First-principles data

We ran DFT-r2SCAN on Tm₃Cu₄Ge₄ (Immm) and found that its shear modulus is 76.9 GPa, its Young's modulus is 188 GPa, its Poisson ratio is 0.22, its density is 9.41 g/cm³, its hydrostatic bulk modulus is 112 GPa and its universal anisotropy index is 0.09.
When potassium calcium carbonate fluoride (P6̄m2) is calculated with DFT-r2SCAN, the shear modulus is 31.3 GPa, the Young's modulus is 79.9 GPa, the Poisson ratio is 0.28, the density is 2.64 g/cm³, the hydrostatic bulk modulus is 59.5 GPa and the universal anisotropy index is 0.45.
When Ti₅NbGa₃ (P6₃/mcm) is calculated with DFT-r2SCAN, the shear modulus is 78.2 GPa, the Young's modulus is 196 GPa, the Poisson ratio is 0.25, the density is 6.19 g/cm³, the hydrostatic bulk modulus is 131 GPa and the universal anisotropy index is 0.11.
We ran DFT-r2SCAN on Ti5Al2Sn (I4/mmm) and found that its shear modulus is 69.9 GPa, its Young's modulus is 175 GPa, its Poisson ratio is 0.25, its density is 5.03 g/cm³, its hydrostatic bulk modulus is 116 GPa and its universal anisotropy index is 1.3.
We ran DFT-r2SCAN on ScSbO4 (Cmmm) and found that its shear modulus is 100 GPa and its Young's modulus is 256 GPa.
When SrMg₂Zn₂Sn₂ (R3̄m) is calculated with DFT-r2SCAN, the shear modulus is 23.1 GPa, the Young's modulus is 59.0 GPa, the Poisson ratio is 0.27, the density is 5.05 g/cm³, the hydrostatic bulk modulus is 43.4 GPa and the universal anisotropy index is 1.7.
We ran DFT-r2SCAN on MnRuO4 (I41md) and found that its shear modulus is 117 GPa and its Young's modulus is 305 GPa.
We ran r2SCAN+rVV10 on lead diselenide (I4/mcm) and found that its shear modulus is 22 GPa and its Young's modulus is 59 GPa.
We ran DFT-r2SCAN on TaCu₃ (P4/nmm) and found that its shear modulus is 52 GPa and its Young's modulus is 143 GPa.
When Ag3Cu3P2S8 (P1) is calculated with DFT-r2SCAN, the shear modulus is 22.7 GPa, the Young's modulus is 61.5 GPa, the Poisson ratio is 0.36, the density is 4.50 g/cm³, the hydrostatic bulk modulus is 71.0 GPa and the universal anisotropy index is 0.30.
When GaAlTe₃ (Cc) is calculated with r2SCAN+rVV10, the shear modulus is 19.5 GPa, the Young's modulus is 48.3 GPa, the Poisson ratio is 0.24, the density is 5.07 g/cm³, the hydrostatic bulk modulus is 30.6 GPa and the universal anisotropy index is 0.91.
When Mg₈Al₁₆O₃₁ (R3m) is calculated with DFT-r2SCAN, the shear modulus is 108 GPa and the Young's modulus is 271 GPa.
We ran DFT-r2SCAN on layered perovskite neodymium dititanate and found that its shear modulus is 78.5 GPa, its Young's modulus is 202 GPa, its Poisson ratio is 0.29, its density is 6.04 g/cm³, its hydrostatic bulk modulus is 154 GPa and its universal anisotropy index is 0.55. Measurements on Nd2Ti2O7 (P21/m) find a density of 5850 kg/m³.
We ran DFT-r2SCAN on Ca2CoPtN (P4/mmm) and found that its shear modulus is 49.0 GPa, its Young's modulus is 125 GPa, its Poisson ratio is 0.27, its density is 6.63 g/cm³, its hydrostatic bulk modulus is 87.1 GPa and its universal anisotropy index is 1.1.
We ran DFT-r2SCAN on Ca₃Pt₂As₄ (C2/m) and found that its shear modulus is 35.9 GPa, its Young's modulus is 93.3 GPa, its Poisson ratio is 0.30, its density is 6.89 g/cm³, its hydrostatic bulk modulus is 70.0 GPa and its universal anisotropy index is 1.3.
We ran r2SCAN+rVV10 on CaBr₂·4H₂O (P1̄) and found that its shear modulus is 13.0 GPa, its Young's modulus is 33.7 GPa, its Poisson ratio is 0.29, its density is 2.66 g/cm³, its hydrostatic bulk modulus is 27.1 GPa and its universal anisotropy index is 0.82.